Simulation summary

Crystal; Space group; Functional; Result
NbW3; P4/mmm; PET-MAD-S 1.6 (machine-learned potential); "cell volume 65.72 Å³; number of formula units Z 1"
La₄CoBiSb; Amm2; SevenNet-0 (machine-learned potential); "volume of the unit cell 425.2 Å³; number of formula units Z 2"
La₂Al₂Se₃S; Pm; PBEsol; "unit cell volume 181.4 Å³; number of formula units Z 1; volume per atom 22.68 Å³"
Au₃InSb₂; Cmcm; PET-OMat-S (machine-learned potential); volume of the conventional unit cell (24 atoms) 577.3 Å³
L12 Ni3Sn; Pm-3m; SevenNet-0 (machine-learned potential); "unit cell volume 51.80 Å³; number of formula units Z 1"
β-diniobium nitride; P-31m; PBEsol; "unit cell volume (9 atoms) 118.7 Å³; volume per atom 13.19 Å³"
HfRh₂Cu; Fm-3m; HSE06; cell volume (16 atoms) 238.0 Å³
SrBiO2I; Cmcm; r2SCANh; unit cell volume (20 atoms) 463.2 Å³
(HClO)(IClO); P2₁; r2SCAN+D4; "unit-cell volume 284.0 Å³; number of formula units Z 2"
ordered BaMg₀.₅Hg₀.₅As₂; I-4m2; r²SCAN; "unit cell volume 431.7 Å³; number of atoms in the cell 16; volume per atom 26.98 Å³"
Ta₃Co₃GeSi₂; P-6; SevenNet-l3i5 (machine-learned potential); cell volume V (9 atoms) 123.5 Å³
ZnHfO₃; R-3c; HSE06; unit cell volume (hexagonal axes, Z = 6) 355.8 Å³
Ti₆GaSb; Pm-3; LAK; unit cell volume (8 atoms) 141.0 Å³
InGaAlPTe₃; Cm; r2SCANh; "volume of the conventional unit cell 413.6 Å³; number of atoms in the cell 14"
Ta₂Pt₂GaAl; Pmmn; HSE06; "unit-cell volume 188.9 Å³; number of formula units Z 2"
ordered RbAuI₂.₅Cl₀.₅; Cm; PET-OMat-S+D3(BJ) (machine-learned potential); cell volume (20 atoms) 756.0 Å³
Nb₂ClF₇; Cm; r2SCAN+rVV10; volume of the conventional unit cell (Z = 2) 315.4 Å³
Ca₂Co₂O₅; Pnma; r2SCAN+U; "conventional cell volume 427.7 Å³; number of atoms in the cell 36"
In₇Ag; P-6m2; r²SCAN; "unit-cell volume (Z = 1) 201.1 Å³; volume per atom 25.13 Å³"
Y16ZnSi11; P-4; r²SCAN; volume of the conventional unit cell (28 atoms) 682.4 Å³
ordered CuIn₀.₅Ga₀.₅S₂; I-4; PBE+D3(BJ); unit-cell volume (16 atoms) 318.0 Å³
Mg₆GaGe₂; P-62m; r2SCAN+rVV10; "volume of the conventional unit cell (9 atoms) 178.2 Å³; volume per atom 19.80 Å³"
TiPtSi; Pnma; r2SCAN+rVV10; unit cell volume (12 atoms) 175.7 Å³
Zr2CoNiBi2; P-4m2; r2SCAN+rVV10; cell volume V (6 atoms) 118.5 Å³
LaAgCdCl₆; P-3; r2SCAN+rVV10; "unit cell volume 403.4 Å³; number of formula units Z 2"
Rh₃Ga₃Ge₄; Im-3m; r²SCAN; "unit-cell volume 654.0 Å³; number of formula units Z 4"
scheelite-type BaMoO4; I41/a; SevenNet-l3i5 (machine-learned potential); "cell volume 421.2 Å³; number of atoms in the cell 24"
Ga₂SbAsSe₂; Pbam; r²SCAN; "conventional cell volume 656.4 Å³; number of atoms in the cell 24"
Ag₂PbNiCl₈; P2/m; r2SCAN+U+rVV10; "cell volume V 288.6 Å³; number of formula units Z 1"
Ir2Rh3Ag; P3m1; r²SCAN; "unit cell volume (6 atoms) 87.67 Å³; volume per atom 14.61 Å³"
WGaSi; P3₂12; r²SCAN; "volume of the unit cell 128.0 Å³; number of formula units Z 3"
RbYTiO₄; I4mm; PBEsol; unit cell volume (Z = 2) 217.7 Å³